Simulation summary

MACE-MPA-0 (machine-learned potential) gives tetragonal NiRh [I4_1/amd] a unit cell volume (8 atoms) of 101.9 Å³.
r2SCAN meta-GGA gives monoclinic Cr2N3V4 [C2] a unit cell volume of 180.5 Å³ and a number of formula units Z of 2.
DFT (PBEsol) gives LiSi2B [P42/nmc] a unit cell volume of 406.7 Å³ and a number of formula units Z of 8.
HSE06 hybrid DFT gives monoclinic La2W3O12 (lanthanum(III) tungstate) [C2/c] a unit cell volume (68 atoms) of 1043 Å³.
HSE06 hybrid DFT predicts that trigonal Ge3SiSn2 [P3m1] has a unit cell volume of 157.5 Å³, a number of atoms in the cell of 6 and a volume per atom of 26.25 Å³.
r2SCAN meta-GGA gives YPd5Al2 [I4/mmm] a unit cell volume of 251.7 Å³, a number of atoms in the cell of 16 and a volume per atom of 15.73 Å³.
r2SCAN+rVV10 predicts that Fe2P-type GePd2 has a unit cell volume of 133.7 Å³ and a number of formula units Z of 3.
PET-OMat-S (machine-learned potential) predicts that rhombohedral Al4CoRu [R-3m] has a unit cell volume (hexagonal axes, 18 atoms) of 287.4 Å³.
HSE06+D3 gives cubic boron arsenide [F-43m] a unit cell volume of 105.4 Å³ and a number of formula units Z of 4.
SOGGA predicts that rhombohedral CaCu4In2Sn [R-3m] has a unit cell volume (hexagonal axes, Z = 3) of 447.7 Å³.
MS2 gives orthorhombic CsLu7S11 [Cmce] a unit cell volume (152 atoms) of 3797 Å³ and a volume per atom of 24.98 Å³.
r2SCAN meta-GGA predicts that trigonal Al5N7PSb3 [P3m1] has a unit cell volume (Z = 1) of 225.0 Å³.
HSE06 hybrid DFT predicts that orthorhombic CuHfIr [Cmcm] has a unit cell volume of 194.2 Å³, a number of atoms in the cell of 12 and a volume per atom of 16.19 Å³.
DFT (PBEsol) predicts that cubic HfIrMoZr [F-43m] has a unit cell volume (Z = 4) of 276.1 Å³.
HSE06 hybrid DFT gives Mg4SnTe2Se3 [Cm] a unit cell volume of 608.4 Å³ and a number of formula units Z of 2.
r2SCAN meta-GGA predicts that orthorhombic PtRuVW [Pmmm] has a unit cell volume of 57.28 Å³ and a number of formula units Z of 1.
DFT (PBEsol) gives orthorhombic Al4Pt [Ccce] a unit cell volume of 350.4 Å³ and a number of atoms in the cell of 20.
DFT-LDA predicts that orthorhombic Ir5Ta3 [Amm2] has a unit cell volume (Z = 2) of 240.3 Å³ and a volume per atom of 15.02 Å³.
r2SCAN+rVV10 gives tetragonal F4Na2O2Te [P4_2/mnm] a unit cell volume (18 atoms) of 246.2 Å³.
r2SCAN meta-GGA gives monoclinic As3PS2Sc6 [C2/m] a unit cell volume of 463.2 Å³ and a number of formula units Z of 2.
r2SCAN meta-GGA predicts that hexagonal MoO3 (molybdenum(VI) oxide) [P6_3] has a unit cell volume of 97.81 Å³ and a number of formula units Z of 2.
DFT (PBEsol) predicts that triclinic FeRh2S4 [P-1] has a unit cell volume (7 atoms) of 102.5 Å³.
PET-MAD-S 1.6+D3(BJ) (machine-learned potential) predicts that CsK2Bi [Fm-3m] has a unit cell volume (16 atoms) of 642.0 Å³.
PET-OMat-S (machine-learned potential) predicts that rhombohedral Li2NbO6Sb [R-3] has a unit cell volume (hexagonal axes, 30 atoms) of 326.9 Å³.